## F₇Li₃W (No. 160)
r2SCAN+U results
absolute difference between majority- and minority-spin VBM energies: 2.91 eV
spin splitting between the conduction band edges: 0.80 eV

## C18H14Cl2CoN4 (Pc)
r2SCAN+rVV10 results
absolute difference between majority- and minority-spin VBM energies: 0.76 eV
spin splitting between the conduction band edges: 1.01 eV

## Cl₄EuFr₂ (No. 139)
r2SCAN+rVV10 results
absolute difference between majority- and minority-spin VBM energies: 4.56 eV
spin splitting between the conduction band edges: 0.05 eV

## MnV2O6 (C2/m)
r2SCAN+U results
absolute difference between majority- and minority-spin VBM energies: 1.47 eV
spin splitting between the conduction band edges: 0.22 eV

## F₆K₂Pu (No. 71)
r2SCAN+U results
absolute difference between majority- and minority-spin VBM energies: 1.33 eV
spin splitting between the conduction band edges: 0.99 eV

## barium hexafluororhodate(IV) (No. 148)
r2SCAN results
absolute difference between majority- and minority-spin VBM energies: 0.28 eV
spin splitting between the conduction band edges: 2.16 eV

## CaNi₂O₄ (No. 13)
r2SCAN+U results
absolute difference between majority- and minority-spin VBM energies: 0.08 eV
spin splitting between the conduction band edges: 0.26 eV

## FeO₆TeYb (No. 163)
r2SCAN+U results
absolute difference between majority- and minority-spin VBM energies: 0.61 eV
spin splitting between the conduction band edges: 1.90 eV

## Co₂Mn₃NiO₂₄P₆ (No. 1)
r2SCAN+U results
absolute difference between majority- and minority-spin VBM energies: 0.02 eV
spin splitting between the conduction band edges: 0.99 eV

## Cu3Co3Te2O12 (I213)
r2SCAN+U results
absolute difference between majority- and minority-spin VBM energies: 0.01 eV
spin splitting between the conduction band edges: 0.01 eV